First-principles data

With HSE06, we obtain for Hf on the Zr site paired with Ti on the Zr site in monoclinic O$_2$Zr (remark: the host may rearrange around Ti_Zr(+2)) an E$_b$ for Fermi level at the host's own trapped hole's level (positive means attraction) of -0.15 eV.
Calculations on C8H18N2O12Se2V2 [P-1] with r2SCAN+U+rVV10 yield a G-modulus of 8.3 GPa, an E of 22.4 GPa, a Poisson's ratio (μ) of 0.35, a density of 2.26 g cm⁻³, a B of 21.8 GPa and a universal anisotropy factor A$_U$ of 6.1.
Calculations on C in place of Si at the interface of C54-TiSi2(010) on Si(001) (1.35×10¹⁴ per cm²) with r²SCAN (remark: another sort of site lies lower; an idealized interface; this method failed its lab check) yield a ΔΦ$_{Bn}$ (doped − undoped) of 0.06 eV.
Calculations on amorphous Ti76Zn17Ta7 oxide with r2SCAN+rVV10 (remark: a learned potential made the glass) yield an electronic dielectric constant ε$_{el}$ of 5.39 and a static dielectric constant of 30.9.
Calculations on GeS$_4$Sn$_2$ [P2$_1$/c, #14] with r2SCAN+rVV10 yield a sulfur 3p occupation number per atom of 4.6 and an occupied S 3p band center relative to the valence band maximum of -2.59 eV.
With r2SCAN+SOC, we obtain for AgHg$_2$InSe$_4$ [Cm, #8] (remark: The undoped crystal's own electrons and holes change the coefficient by 10 μV/K or more up to 10¹⁹ per cm³ at 300 K, up to 10²⁰ at 600 K and up to 10²⁰ at 900 K, and the second set's often at heavier doping and lower temperature too. Those values, of which some even have their sign reversed, hang on the gap, and on giving electrons and holes the same relaxation time. r2SCAN usually makes a gap too narrow. HSE06 gives these bands a gap of 0.23 eV) a Seebeck coefficient along the most conductive principal axis at 300 K without doping of 10 uV/K, a Seebeck coefficient along the most conductive principal axis at 600 K without doping of 25 uV/K, a Seebeck coefficient along the most conductive principal axis at 900 K without doping of 28 uV/K, a thermopower S at 300 K (undoped, direction of second-highest electrical conductivity) of -95 uV/K, a thermopower S at 600 K (undoped, direction of second-highest electrical conductivity) of -102 uV/K and a thermopower S at 900 K (undoped, direction of second-highest electrical conductivity) of -107 uV/K.
Calculations on Y2SnAs [Cmcm] with r2SCAN+rVV10 yield a PDOS(E$_F$) of yttrium 4d orbitals per eV per atom of Y of 0.49, a PDOS(E$_F$) of tin 5s orbitals per eV per atom of Sn of 0.005, a PDOS(E$_F$) of tin 5p orbitals per eV per atom of Sn of 0.33, a PDOS(E$_F$) of arsenic 4s orbitals per eV per atom of As of 0.00 and a PDOS(E$_F$) of arsenic 4p orbitals per eV per atom of As of 0.044.
With r2SCAN+U, we obtain for Cr$_3$Mg$_2$O$_8$ [P6$_3$mc, #186] a bulk modulus divided by modulus of rigidity of 2.16, a longitudinal acoustic velocity of 7.84 km/s, a transverse sound velocity of 4.19 km/s, an average sound velocity of 4.68 km/s, a θ$_{Debye}$ of 639 K and a minimum lattice thermal conductivity of 1.9 W/m·K.
With r²SCAN, we obtain for HfPo [P63/mmc] a product of resistivity and electron mean free path along the least favourable axis of 33.4 ×10⁻¹⁶ Ω m².
Calculations on K$_2$PuS$_4$Sb [P2/m, #10] with r2SCAN+rVV10 shifted to the HSE06 gap yield a refractive index extrapolated to infinite wavelength of 2.46, a high-frequency relative permittivity of 6.05, an index of refraction at 589 nm of 2.66, a Δn(λ → ∞) of 0.293, an optical anisotropy Δn (589 nm) of 0.435 and a threshold energy for direct absorption of 1 per micrometer of 2.36 eV.
Calculations on AgZn3Ga [Cmcm] with r²SCAN yield a C$_{44}$ of 39.6 GPa, a C$_{55}$ of 29.7 GPa and a C$_{66}$ of 55.0 GPa.
With r2SCAN+rVV10, we obtain for SiICl2 [C2/m] a conduction-band effective mass along the [10$\bar{1}$] axis of 1.3 m0, an electron effective mass along b of 2.9 m0 and a conduction-band effective mass at 8° from [101] of 6.0 m0.
With r2SCAN+U shifted to the HSE06 gap, we obtain for Ba$_2$Fe$_2$O$_5$ [Imma, #74] a RI at 589 nm (along a) of 2.23, a refractive index along the b axis at 589 nm of 2.25 and an index of refraction for c-polarized light (589 nm) of 2.22.
Calculations on Zr2Si3C5 [I-4m2] with MACE-MPA-0 (machine-learned potential) (remark: without LO-TO splitting) yield a highest-frequency Γ mode without LO–TO splitting of 697 cm⁻¹.
Calculations on a (10$\bar{1}$0) slab of CuMg$_3$Y$_2$ [P6$_3$/mmc, #194] (15.2 Å thick layer) with HSE06 yield a WF of 3.32 eV.
Calculations on C$_{18}$H$_{20}$N$_8$O$_2$Pd [P$\bar{1}$, #2] with HSE06 yield a computed min. direct gap of 4.11 eV and a computed band gap including spin-orbit coupling of 3.81 eV.